First-principles data

[r2SCAN] barium silver fluoride BaAg2F6 [C2/c]: formation energy relative to the convex hull = 83 meV/atom, cohesion energy = 3.65 eV/atom, crystal density = 4.68 g/cc
[r2SCAN+U] nickel manganese fluoride NiMnF6 [R-3]: formation energy relative to the convex hull = 0.0 meV/atom, crystal density = 4.12 g/cc